First-principles data

We ran DFT (r2SCAN) on elpasolite Cs2KScCl6 (Fm-3m) and found that its cell volume is 1301 Å³ and its number of atoms in the cell is 40. When Mg2PdCu3 (R-3m) is calculated with DFT (r2SCAN), the cell volume (hexagonal axes) is 264.6 Å³ and the number of formula units Z is 3. We ran DFT (r2SCAN) on Sr2PbTeO6 (C2/m, No. 12) and found that its unit cell volume is 305.2 Å³, its number of formula units Z is 2 and its volume per atom is 15.26 Å³. We ran DFT (r2SCAN) on Ta2Mo4C3N3 (P-62m) and found that its volume of the conventional unit cell (12 atoms) is 125.5 Å³. When MgV2O6 (C2/m, No. 12) is calculated with DFT (PBEsol), the unit cell volume is 237.0 Å³ and the number of atoms in the cell is 18. When Li3RhSi (R-3m, No. 166) is calculated with r2SCAN+rVV10, the conventional cell volume (hexagonal axes, Z = 6) is 421.8 Å³. When BeSiP2 (I-42d) is calculated with DFT (PBEsol), the unit cell volume (Z = 4) is 263.9 Å³ and the volume per atom is 16.50 Å³. When HfTa2C2 (Immm, No. 71) is calculated with DFT (r2SCAN), the unit cell volume (10 atoms) is 136.9 Å³ and the volume per atom is 13.69 Å³.